DFT (LDA) gives ZrZn6O8 in Fm-3m, cubic a theoretical minimum direct band gap of 1.169 eV.
r2SCAN + SOC predicts that electrons in Ca2MgAs2 in Cmc21 has a (PF/τ)_max (300 K) of 4.7 ×10¹⁰ W/(m K² s), a (PF/τ)_max (600 K) of 14 ×10¹⁰ W/(m K² s) and a (PF/τ)_max (900 K) of 26 ×10¹⁰ W/(m K² s).
DFT (LDA) predicts that SrCd2YTe4 in Imma (Imma order with 62% unlike pairs) (remark: doubtful: it includes the strain energy of another functional's geometry) has an energy difference ΔE with respect to the P2/m ordered configuration of -20.80 meV atom⁻¹.
DFT-r2SCAN predicts that Sc4SiTe2Se in P2/m has a bulk modulus K of 74 GPa.
r2SCAN+rVV10 gives Ca6Sb3O2 in I4/mmm, tetragonal a width of the energy range where the principal components of Re ε differ in sign of 0.00 eV and an average imaginary part of the interband relative permittivity (800–2500 nm) of 3.5.
r2SCAN + SOC predicts that Bi2Ni2HfMg in I-42d, tetragonal (remark: The undoped crystal's own electrons and holes change the coefficient by 10 μV/K or more up to 10¹⁸ per cm³ at 300 K, up to 10¹⁹ at 600 K and up to 10²⁰ at 900 K, and the second set's often at heavier doping and lower temperature too. Those values hang on the gap, and on giving electrons and holes the same relaxation time. HSE06 gives these bands a gap of 0.26 eV) has an undoped Seebeck coefficient at room temperature of 108 μV/K, an undoped Seebeck coefficient at 600 K of 33 μV/K and an undoped Seebeck coefficient at 900 K of 22 μV/K.
r2SCAN with HSE06 band edges predicts that Nb at the Zr position in monoclinic ZrO2 has a N_unpaired (q = +1) of 0.00, a N_unpaired (q = 0) of 1 and a N_unpaired (q = -1) of 2.
DFT-r2SCAN gives AlSc3N in Cmmm, orthorhombic a main component V_zz of the EFG tensor at Al of 1.80 ×10²¹ V/m², an EFG asymmetry parameter η at the Al site of 0.12, a modulus of the aluminum nuclear quadrupole coupling e²Qq/h of 6.36 MHz, a highest-frequency Al NQR line of 1.90 MHz, a main component V_zz of the EFG tensor at N of -0.42 ×10²¹ V/m² and an EFG asymmetry parameter η at the N site of 0.25.
r2SCAN+U gives Cr2MnSbO8 in Cmmm, orthorhombic a ρλ product along the least favorable axis of 182 ×10⁻¹⁶ Ω m² and a transport spin polarization of 100 %.
DFT-HSE06 gives Li at the Mg position complexed with N at the O position in MgO (remark: N_O(+4) may not be converged) a binding energy of the complex for Fermi energy at the valence band edge (isolated defects minus complex) of 3.34 eV.
DFT-r2SCAN gives Nb5Ge3B in P63/mcm, hexagonal a Drude plasma frequency of 3.32 eV, an rms electron group velocity at E_F of 3.60 ×10⁵ m/s, a λ × ρ_0 of 17.4 ×10⁻¹⁶ Ω m², a lowest Drude plasma frequency of 3.27 eV, a highest plasma frequency ω_p in any direction of 3.42 eV and a best-axis ρλ of 16.4 ×10⁻¹⁶ Ω m².
r2SCAN+rVV10 gives ZrSe2 in P63mc, hexagonal (at a temperature of 600 K) a median phonon mean free path for heat conduction of 22 nm, a median heat-carrier speed of 2.6 km/s and a median τ of heat-carrying phonons of 6.0 ps.
r2SCAN + SOC predicts that holes in the valence band of SrVO6P in P21/c, monoclinic has a (PF/τ)_max (300 K) of 5.8 ×10¹⁰ W/(m K² s), a (PF/τ)_max (600 K) of 8.2 ×10¹⁰ W/(m K² s) and a (PF/τ)_max (900 K) of 8.9 ×10¹⁰ W/(m K² s).
DFT-HSE06 predicts that ReCaLi3N3 in R-3, rhombohedral has a theoretical energy gap of 1.83 eV.
DFT-r2SCAN gives Sn4Pd3RhCa2 in P-4m2, tetragonal a mean atomic volume of 21.9 Å3/atom.
DFT-r2SCAN gives Hf2ON2 in P1, triclinic a hull distance of 2 meV atom⁻¹, an E_coh of 7.49 eV/atom, a ρ_calc of 10.49 g/cc and a formation energy per atom including spin-orbit coupling of -2.462 eV/atom.
r2SCAN with HSE06 band edges gives Nb at the Ti position in Ti3O3N2 in Cm, monoclinic (on the 2a site, fractional coordinates 0.73, 0, 0.89) (remark: further charges may be stable) a N_unpaired (q = +1) of 0.00 and a N_unpaired (q = 0) of 1.
r2SCAN+rVV10 gives C3H6S4 in P21/c, monoclinic a Bader volume averaged over C sites of 9.4 Å3, a Bader volume averaged over H sites of 5.5 Å3 and a Bader volume averaged over S sites of 23.8 Å3.
DFT-r2SCAN predicts that Pt3Rh3V2 in Pmmm, orthorhombic has a DOS(E_F) of 0.96 per eV per atom.
r2SCAN+rVV10 gives CsICl2 in R-3m, rhombohedral a constant-volume specific heat capacity at 298 K of 0.293 kJ/(kg K).
DFT-HSE06 gives the (010) facet of Ca(H2PO4)2·H2O in P-1, triclinic (H termination above a half-occupied layer of O, H, O, H and O, from the bulk band edges) a CBM depth below vacuum of 1.14 eV.
DFT-HSE06 gives SrTeSe2 in Pm, monoclinic a theoretical energy gap of 0.94 eV.
r2SCAN+rVV10 predicts that non-crystalline Hf27.7Si5.7O66.7 (remark: a learned potential made the glass; this method failed its lab check; its conductivities tend to be low) has a thermal conductivity at 100 K from Allen-Feldman theory of 0.387 W/m·K, a thermal conductivity at 150 K from Allen-Feldman theory of 0.531 W/m·K, a thermal conductivity at 200 K from Allen-Feldman theory of 0.640 W/m·K, a thermal conductivity at 250 K from Allen-Feldman theory of 0.720 W/m·K, a thermal conductivity at 400 K from Allen-Feldman theory of 0.852 W/m·K and a thermal conductivity at 500 K from Allen-Feldman theory of 0.894 W/m·K.
DFT-r2SCAN predicts that Zn6AgCu5 in Cmmm, orthorhombic has a ρλ product along the least favorable axis of 8.66 ×10⁻¹⁶ Ω m².
DFT-r2SCAN gives Zn2Sr in Imma, orthorhombic (remark: without LO-TO splitting) a highest Γ-point phonon frequency of 147 cm^-1.
DFT-r2SCAN predicts that LaAgS2O8 in P-1, triclinic has a mean atomic volume of 12.8 Å3/atom.
r2SCAN with hybrid band edges gives amorphous Ho0.5Sr0.5O1.07N0.12 on GaN (remark: a learned potential made the glass; this method failed a lab check: barrier for electrons; 4f levels left out) a conduction-edge offset (barrier for electrons) of 1.148 eV.
DFT-r2SCAN predicts that Ag5Hf3 in P4/mmm, tetragonal has a reflection dip wavelength λ_dip of 650 nm and a reflectance at the dip of 63 %.
EAM (force field) gives NiPd2Fe in P4/mmm a lowest Γ-point phonon frequency excluding acoustic modes (imaginary reported as negative) of 134.9 cm^-1.
HSE03 gives In2MnS2Se2 in C2, monoclinic (↑↑↓) a largest local magnetic moment (spin contribution) of 4.417 μ_B and an E − E(FM start) of -2.763 meV per Mn atom.
DFT-r2SCAN gives NbW9 in P2/m a rigidity modulus of 147 GPa and a Young's modulus E of 379 GPa.
HISS predicts that Al6Zn2Cu in P-62m, hexagonal has a lowest Γ-point phonon frequency excluding acoustic modes (imaginary reported as negative) of 78.74 cm^-1.